Computed values

At the PBE+U level, orthorhombic In2Fe2Sr4O9 (Fmmm) shows a cell volume of 1117 Å³ and a number of formula units Z of 4. At the r²SCAN+rVV10 level, orthorhombic Al2Ca3As4 (Pnnm) shows a cell volume of 427.9 Å³ and a number of formula units Z of 2.